Simulation summary

Task: estimate the DFT (r2SCAN) result for CuWSi₂ (space group P2₁).
Answer: calculated bandgap energy 0.00 eV

Task: estimate the hybrid DFT (HSE06) result for CeLi₃Se₃ (space group R-3).
Answer: calculated bandgap energy 3.47 eV

Q: What does hybrid DFT (HSE06) give for InBaNaS₃ (space group Cmcm)?
A: The calculated bandgap energy is 2.61 eV.

Q: What does hybrid DFT (HSE06) give for RhCoKSe₃ (space group P2₁/m)?
A: The calculated bandgap energy is 1.74 eV.

Q: What does hybrid DFT (HSE06) give for C₁₄H₁₀O₄S₂ (space group C2/c)?
A: The calculated bandgap energy is 3.25 eV.

Q: What does r2SCAN+rVV10 give for Sc6SnBi2Te3 (space group C2/m)?
A: The calculated bandgap energy is 0.00 eV.

Task: estimate the HISS+SOC result for InSb₃S₆ (space group P2₁/m).
Answer: calculated bandgap energy 1.23 eV

Q: What does AM05+SOC give for B2 RhAl (space group Pm-3m) (+2% biaxial strain in the (111) plane)?
A: The calculated bandgap energy is 0.00 eV.

Q: What does hybrid DFT (HSE06) give for Tc₂CdBa₃O₉ (space group P-3m1)?
A: The calculated bandgap energy is 1.46 eV.

Task: estimate the HSE03 result for the (1 0 0) facet of Zn₂MnN₃ (space group Cmc2₁) (9.4 Å film) (remark: not the ground state).
Answer: calculated bandgap energy 0.94 eV

Q: What does HSE03 give for V₂CuAgO₄ (space group P-6m2) (remark: doubtful: it relaxed to a cell whose proportions differ from the given one's by over 8%)?
A: The calculated bandgap energy is 1.60 eV.

Q: What does hybrid DFT (HSE06) give for Sr₇H₁₂Cl₂ (space group P-6)?
A: The calculated bandgap energy is 4.96 eV.